{"formula": "Ag4Sn2S2TeSe3", "sg": "P1", "xc": "HISS", "unit cell volume [Å³]": 329.8, "number of formula units Z": 1}